Computed values

crystal, space group, functional, unit-cell volume [Å³], number of formula units Z
RuRhSn4, I422, r2SCAN meta-GGA, 235.5, 2